Computed values

When Sc2TiPt3 in P4/mmm is calculated with DFT (r2SCAN), the conventional cell volume (Z = 1) is 102.9 Å³.
We ran DFT (r2SCAN) on LuAlSi in Cmcm, no. 63 and found that its conventional cell volume (12 atoms) is 220.8 Å³ and its volume per atom is 18.40 Å³.
We ran r2SCAN+rVV10 on Cs2KSn2Br7 in I4/mmm and found that its conventional cell volume (24 atoms) is 961.9 Å³ and its volume per atom is 40.08 Å³.
When Ag6BiSb in Pmm2 is calculated with DFT (r2SCAN), the conventional cell volume (8 atoms) is 160.2 Å³.
We ran PET-OMAD-S (machine-learned potential) on ScCuSi in P-62m, no. 189 and found that its conventional cell volume is 135.7 Å³ and its number of formula units Z is 3.
When CdHfNbC in P2/m is calculated with r2SCAN+SOC, the conventional cell volume is 132.2 Å³, the number of atoms in the cell is 8 and the volume per atom is 16.53 Å³.
We ran r2SCAN+rVV10 on Li2VO2N in Cmcm, no. 63 and found that its conventional cell volume (Z = 4) is 264.5 Å³.
We ran r2SCAN+U on Sr2MnFeO6 in P63/mmc, no. 194 and found that its conventional cell volume (40 atoms) is 462.0 Å³.
When Eu2Co3Ge5 in Ibam, no. 72 is calculated with PBE+U, the conventional cell volume is 696.4 Å³ and the number of formula units Z is 4.
We ran DFT (r2SCAN) on CeTh2B6C3 in R-3m and found that its conventional cell volume (hexagonal axes) is 445.3 Å³, its number of atoms in the cell is 36 and its volume per atom is 12.37 Å³.
We ran hybrid DFT (HSE06) on GaPd6Te in P4/mmm, no. 123 and found that its conventional cell volume is 124.5 Å³, its number of atoms in the cell is 8 and its volume per atom is 15.57 Å³.
We ran rev-vdW-DF2 on SrCdSi in I-4m2 and found that its conventional cell volume (12 atoms) is 320.2 Å³.